Task: estimate the r2SCAN result for monoclinic La<sub>2</sub>Co<sub>2</sub>Ni in C2/m.
Answer: formation energy -0.07 eV per atom

Task: estimate the r2SCAN result for beta-NaSn.
Answer: formation energy -0.26 eV per atom
In experiments on it, the formation enthalpy is -12 kcal/mol (298 K).